Simulation summary

formula, symmetry, lab value, functional, result
Tl2ThTe3, C2/m, -, r2SCAN+rVV10 shifted to the HSE06 gap, refractive index at long wavelengths 3.06; electronic permittivity 9.35; refractive index at 589 nm 3.62; birefringence at long wavelengths 0.028; birefringence at 589 nm 0.113; onset of direct absorption at 1 per μm 2.31 eV
Tl3Ac3US8, R-3m, -, r2SCAN+rVV10 shifted to the HSE06 gap, refractive index at long wavelengths 2.21; electronic permittivity 4.88; refractive index at 589 nm 2.29; birefringence at long wavelengths 0.055; birefringence at 589 nm 0.073; onset of direct absorption at 1 per μm 2.68 eV
BiAlSCl4, I-4, -, r2SCAN shifted to the HSE06 gap + spin-orbit coupling, refractive index at long wavelengths 2.08; electronic permittivity 4.32; refractive index at 589 nm 2.19; birefringence at long wavelengths 0.019; birefringence at 589 nm 0.028; onset of direct absorption at 1 per μm 2.91 eV
ordered Ba0.75Sr0.25F2, I4/mmm, -, r2SCAN shifted to the HSE06 gap, refractive index at long wavelengths 1.50; electronic permittivity 2.24; refractive index at 589 nm 1.50; birefringence at long wavelengths 0.000; birefringence at 589 nm 0.000; Abbe number 94
Y2OTe2, C2/m, -, r2SCAN+rVV10 shifted to the HSE06 gap, refractive index at long wavelengths 3.12; electronic permittivity 9.73; refractive index at 589 nm 3.10; birefringence at long wavelengths 0.381; birefringence at 589 nm 0.474; onset of direct absorption at 1 per μm 1.03 eV
K2Li2IrO4, C2/m, -, r2SCAN shifted to the HSE06 gap, refractive index at long wavelengths 2.34; electronic permittivity 5.48; birefringence at long wavelengths 1.000; birefringence at 589 nm 1.434; onset of direct absorption at 1 per μm 1.56 eV; calculated onset above band gap 0.03 eV
ZnMn(SeO4)2, I-4m2, -, r2SCAN+U shifted to the HSE06 gap, refractive index at long wavelengths 1.88; electronic permittivity 3.52; refractive index at 589 nm 1.91; birefringence at long wavelengths 0.110; birefringence at 589 nm 0.114; Abbe number 37
Y6ZnSi2S14, P3, -, r2SCAN shifted to the HSE06 gap, refractive index at long wavelengths 2.53; electronic permittivity 6.40; refractive index at 589 nm 2.67; birefringence at long wavelengths 0.001; birefringence at 589 nm 0.002; Abbe number 15
Li4TlBr5, P3m1, -, r2SCAN+rVV10 shifted to the HSE06 gap, refractive index at long wavelengths 1.79; electronic permittivity 3.19; refractive index at 589 nm 1.83; birefringence at long wavelengths 0.042; birefringence at 589 nm 0.044; Abbe number 22
rubidium copper trichloride, C2/c, -, r2SCAN shifted to the HSE06 gap, refractive index at long wavelengths 1.78; electronic permittivity 3.17; refractive index at 589 nm 1.85; birefringence at long wavelengths 0.133; birefringence at 589 nm 0.185; Abbe number 9.6
xenon fluoride nitrate, P21/c, -, r2SCAN+rVV10 shifted to the HSE06 gap, refractive index at long wavelengths 1.82; electronic permittivity 3.32; refractive index at 589 nm 1.87; birefringence at long wavelengths 0.428; birefringence at 589 nm 0.485; Abbe number 22
iron(III) fluoride, C2/m, "FeF3 (rhombohedral, R-3c): refractive index 1.54 (single crystal, at 525 nm)", r2SCAN+U+rVV10 shifted to the HSE06 gap, refractive index at long wavelengths 1.55; electronic permittivity 2.40; refractive index at 589 nm 1.57; birefringence at long wavelengths 0.075; birefringence at 589 nm 0.081; Abbe number 36
LiCaSb, Pnma, -, r2SCAN shifted to the HSE06 gap, refractive index at long wavelengths 2.99; electronic permittivity 8.95; refractive index at 589 nm 3.68; birefringence at long wavelengths 0.023; birefringence at 589 nm 0.070; onset of direct absorption at 1 per μm 1.83 eV
copper metasilicate, Pmma, -, r2SCAN+rVV10 shifted to the HSE06 gap, refractive index at long wavelengths 1.72; electronic permittivity 2.96; refractive index at 589 nm 1.74; birefringence at long wavelengths 0.101; birefringence at 589 nm 0.112; Abbe number 46
La3CI5, P-1, -, r2SCAN+rVV10 shifted to the HSE06 gap, refractive index at long wavelengths 2.78; electronic permittivity 7.74; refractive index at 589 nm 2.49; birefringence at long wavelengths 0.213; birefringence at 589 nm 0.829; onset of direct absorption at 1 per μm 0.69 eV
AgCuGeSe3, Cc, -, r2SCAN shifted to the HSE06 gap, refractive index at long wavelengths 3.77; electronic permittivity 14.2; refractive index at 589 nm 2.97; birefringence at long wavelengths 0.322; birefringence at 589 nm 0.505; onset of direct absorption at 1 per μm 0.46 eV
Cu3Cr(PO4)4, Pm, -, r2SCAN shifted to the HSE06 gap, refractive index at long wavelengths 2.38; electronic permittivity 5.66; refractive index at 589 nm 2.69; birefringence at long wavelengths 0.827; birefringence at 589 nm 1.126; onset of direct absorption at 1 per μm 1.52 eV
RbNpH2Cl8, P-1, -, r2SCAN+rVV10 shifted to the HSE06 gap, refractive index at long wavelengths 1.73; electronic permittivity 3.01; refractive index at 589 nm 1.79; birefringence at long wavelengths 0.060; birefringence at 589 nm 0.072; onset of direct absorption at 1 per μm 3.50 eV
Sr3PoO6, P21/c, -, r2SCAN shifted to the HSE06 gap, refractive index at long wavelengths 1.91; electronic permittivity 3.64; refractive index at 589 nm 1.96; birefringence at long wavelengths 0.019; birefringence at 589 nm 0.020; Abbe number 24
CsSrTaS4, P21/m, -, r2SCAN+rVV10 shifted to the HSE06 gap, refractive index at long wavelengths 2.11; electronic permittivity 4.45; refractive index at 589 nm 2.21; birefringence at long wavelengths 0.047; birefringence at 589 nm 0.058; Abbe number 14
C13H14N2O, P-1, -, r2SCAN+rVV10 shifted to the HSE06 gap, refractive index at long wavelengths 1.91; electronic permittivity 3.66; refractive index at 589 nm 2.13; birefringence at long wavelengths 0.731; birefringence at 589 nm 1.172; onset of direct absorption at 1 per μm 2.71 eV
MnGe3Cl8, P1, -, r2SCAN+U+rVV10 shifted to the HSE06 gap, refractive index at long wavelengths 2.02; electronic permittivity 4.07; refractive index at 589 nm 2.09; birefringence at long wavelengths 0.043; birefringence at 589 nm 0.050; Abbe number 19
CuCo4InSe8, F-43m, -, r2SCAN shifted to the HSE06 gap, refractive index at long wavelengths 3.63; electronic permittivity 13.2; refractive index at 589 nm 5.11; onset of direct absorption at 1 per μm 1.62 eV; calculated onset above band gap 0.74 eV; onset of direct absorption at 10 per μm 1.91 eV
Ca4CuP3, P63/mmc, -, r2SCAN shifted to the HSE06 gap, refractive index at long wavelengths 2.81; electronic permittivity 7.90; refractive index at 589 nm 3.31; birefringence at long wavelengths 0.096; birefringence at 589 nm 0.043; onset of direct absorption at 1 per μm 1.85 eV
Pr6Ti2O6S7, P21/m, -, r2SCAN shifted to the HSE06 gap, refractive index at long wavelengths 2.51; electronic permittivity 6.28; refractive index at 589 nm 2.71; birefringence at long wavelengths 0.103; birefringence at 589 nm 0.169; onset of direct absorption at 1 per μm 2.37 eV
PtRhSnO6, P42nm, -, r2SCAN shifted to the HSE06 gap, refractive index at long wavelengths 3.26; electronic permittivity 10.6; refractive index at 589 nm 1.83; birefringence at long wavelengths 0.188; birefringence at 589 nm 0.701; onset of direct absorption at 1 per μm 1.49 eV
zabuyelite (lithium carbonate), -, "refractive index 1.43 (monoclinic, at 589 nm, lower of two listed values)", r2SCAN shifted to the HSE06 gap, refractive index at long wavelengths 1.54; electronic permittivity 2.37; refractive index at 589 nm 1.55; birefringence at long wavelengths 0.168; birefringence at 589 nm 0.177; Abbe number 70
AgGa5Te8, P-42m, -, r2SCAN+rVV10 shifted to the HSE06 gap, refractive index at long wavelengths 3.12; electronic permittivity 9.71; refractive index at 589 nm 3.44; birefringence at long wavelengths 0.040; birefringence at 589 nm 0.379; onset of direct absorption at 1 per μm 1.13 eV
PdPaI6, C2/m, -, r2SCAN+rVV10 shifted to the HSE06 gap, refractive index at long wavelengths 2.85; electronic permittivity 8.13; birefringence at long wavelengths 1.233; birefringence at 589 nm 2.540; onset of direct absorption at 1 per μm 1.34 eV; calculated onset above band gap 0.04 eV
Tl2LaCeSe4, P2/m, -, r2SCAN+rVV10 shifted to the HSE06 gap, refractive index at long wavelengths 2.49; electronic permittivity 6.22; refractive index at 589 nm 2.64; birefringence at long wavelengths 0.005; birefringence at 589 nm 0.005; onset of direct absorption at 1 per μm 3.61 eV
lithium niobate, R3m, "LiNbO3 (R3c): refractive index 2.2 (average index), electronic permittivity 4.5 (single crystal, at 1060 nm, square of refractive index at 1.06 um), size of the birefringence 0.086 (single crystal, at 633 nm)", r2SCAN shifted to the HSE06 gap, refractive index at long wavelengths 2.05; electronic permittivity 4.21; refractive index at 589 nm 2.11; birefringence at long wavelengths 0.132; birefringence at 589 nm 0.148; Abbe number 26
YAgS2, I41md, -, r2SCAN shifted to the HSE06 gap, refractive index at long wavelengths 2.55; electronic permittivity 6.49; refractive index at 589 nm 2.72; birefringence at long wavelengths 0.091; birefringence at 589 nm 0.119; onset of direct absorption at 1 per μm 3.23 eV